Calculated properties

1. Ni8Ge2As [Immm]: r²SCAN avg. Bader vol. (Ni) 11.0 Å^3, avg. Bader vol. (Ge) 12.7 Å^3, avg. Bader vol. (As) 14.2 Å^3
2. Ba₂PdAs₂ [No. 12], (001) facet, outermost layer Ba, subsurface As and Pd: r²SCAN+rVV10 outward displacement of the outermost Ba atoms relative to the slab centre -0.06 Å
3. Pm-3m TmAu(110) on P-3m1 BaMg2Sb2(10-11): r²SCAN+rVV10 (remark: this method failed a lab check: work of separation) ideal work of separation 1.04 J/m^2
4. AcBeNpN3 [P21/m]: HSE calculated bandgap 0.8 eV
5. Ti2AlC on AlN(10-10): r²SCAN with HSE06 band edges (remark: this method failed its lab check) electron Schottky barrier 2.40 eV, hole Schottky barrier 3.21 eV
6. NbF₅ [No. 12]: LAK enthalpy of formation -3.4 eV atom⁻¹ [observed: formation enthalpy = -3.1331 eV/atom (298 K)]
7. HfPd₂O₆ [No. 162]: r²SCAN enthalpy of formation -1.5 eV atom⁻¹
8. K2PdCl2F4 [I4/mmm]: HSE calculated smallest direct gap 2.86 eV, calculated energy gap including spin-orbit interaction 2.80 eV